{"formula": "rhombohedral In2AlN3", "sg": "R3, #146", "case": "neutral Cu interstitial defect, calculated in a cell of 24 atoms", "xc": "HSE06", "calculated widest gap in the density of states around E_F [eV]": 1.354, "calculated E_LUMO − E_HOMO [eV]": 0.000}
{"formula": "chalcopyrite zinc silicon diarsenide", "case": "Ga substituting for Si, sublattice concentration 1/8", "measured": "undoped ZnSiAs2 (chalcopyrite, I-42d): band gap 1.7 eV (300 K, direct)", "xc": "PBEsol", "calculated widest gap in the density of states around E_F [eV]": 1.052, "calculated E_LUMO − E_HOMO [eV]": 0.000}